Computed values

monoclinic HfO2 [P2_1/c], defect pair of substitutional Si on the Hf site and substitutional Nb on the Hf site by HSE (remark: some electrons of Si_Hf(-2) may be the host's own) -> E_bind for Nb_Hf (q = -1) + Si_Hf (q = -2) ⇌ (Nb_Hf–Si_Hf) (q = -3) (> 0 is attractive) -0.23 eV
α-Al2O3, defect pair of an O interstitial and substitutional C on the Al site by HSE -> E_bind for C_Al (q = +1) + O_i (q = +1) ⇌ (C_Al–O_i) (q = +2) (> 0 is attractive) 1.39 eV, E_bind for C_Al (q = +1) + O_i (q = 0) ⇌ (C_Al–O_i) (q = +1) (> 0 is attractive) 1.05 eV, E_bind for C_Al (q = +1) + O_i (q = -2) ⇌ (C_Al–O_i) (q = -1) (> 0 is attractive) 3.61 eV, E_bind for C_Al (q = -1) + O_i (q = -2) ⇌ (C_Al–O_i) (q = -3) (> 0 is attractive) 2.50 eV